Computed values

## Sr2FeO3 (Immm)
r²SCAN+U+rVV10 results
magnetic moment: 0.00 μB/formula unit

## BaPbTi2O6 (#160)
r²SCANh results
magnetic moment: 0.00 μB/formula unit

## inverse Heusler Mn2CoSi
vdW-DF2 results
magnetic moment: 3.0 μB/formula unit

## LiCaP (#189)
DFT-PBE results
magnetic moment: 0.00 μB/formula unit